Compound	Space group	Functional	Result
ZrSc2Fe3Pt6	C2/m	r2SCAN meta-GGA	unit cell volume 370.3 Å³; number of formula units Z 2
Ge7C	R3	GFN1-xTB (tight binding)	unit cell volume (hexagonal axes, 24 atoms) 471.1 Å³
Zn3S2Se	R3m, no. 160	DFT-LDA	unit cell volume (hexagonal axes) 354.9 Å³; number of atoms in the cell 18; volume per atom 19.72 Å³
Li2CdI4	I-42m, no. 121	HSEsol	unit cell volume (14 atoms) 507.4 Å³; volume per atom 36.24 Å³
Ca3NSb	Pm-3m	GGA-PBEsol	unit cell volume (Z = 1) 111.3 Å³
Sc2ReC2	C2/m, no. 12	r2SCAN+rVV10	cell volume (Z = 4) 276.6 Å³; volume per atom 13.83 Å³
Fe2Ni5Zn	I4/mmm, no. 139	r2SCAN meta-GGA	unit cell volume 177.6 Å³; number of formula units Z 2
SrCaYRuO6	Pc, no. 7	r2SCAN meta-GGA	unit cell volume (20 atoms) 264.4 Å³
La3Tl	Pm-3m, no. 221	GGA-PBEsol	unit cell volume 122.7 Å³; number of formula units Z 1
HfTi7	Fm-3m, no. 225	r2SCAN meta-GGA	volume of the conventional unit cell 578.2 Å³; number of formula units Z 4; volume per atom 18.07 Å³
BaCu2ZrSe4	I222, no. 23	r2SCAN+rVV10	conventional cell volume (Z = 2) 423.4 Å³
Pd10CoNi	I4/mmm, no. 139	r2SCAN meta-GGA	conventional cell volume (Z = 2) 344.6 Å³
Ni3Cd3Te4	Pm, no. 6	PET-OMat-S (machine-learned potential)	volume of the unit cell (Z = 1) 239.3 Å³
MgGaAlTe4	I-4	r2SCAN meta-GGA	conventional cell volume 458.6 Å³; number of formula units Z 2; volume per atom 32.76 Å³
SrNi4B	Imma, no. 74	r2SCAN meta-GGA	unit cell volume 927.4 Å³; number of formula units Z 12
NiPbF6	R-3, no. 148	r2SCAN meta-GGA	unit cell volume (hexagonal axes, Z = 3) 320.5 Å³
CdZn5S4Te2	Cm	Stillinger-Weber (force field)	conventional cell volume 567.4 Å³; number of formula units Z 2
α-NbO2	I41/a	DFT-LDA	conventional cell volume 1119 Å³; number of atoms in the cell 96
antiperovskite Ti3AlC	-	OFR2	volume of the conventional unit cell 71.72 Å³; number of atoms in the cell 5; volume per atom 14.34 Å³
CuPtO3	R-3	r2SCAN meta-GGA	volume of the unit cell (hexagonal axes) 320.5 Å³; number of formula units Z 6
RbKTa2O6	Amm2, no. 38	MACE-MPA-0 (machine-learned potential)	unit cell volume 267.9 Å³; number of formula units Z 2; volume per atom 13.40 Å³
AlGa3As4	Pm-3m	r2SCAN meta-GGA	cell volume V 149.8 Å³; number of formula units Z 1
Mg4HgSeTe4	Imm2, no. 44	GGA-PBEsol	unit cell volume (20 atoms) 643.6 Å³
Na2PbHgCl6	R3, no. 146	r2SCAN meta-GGA	conventional cell volume (hexagonal axes) 808.7 Å³; number of atoms in the cell 30; volume per atom 26.96 Å³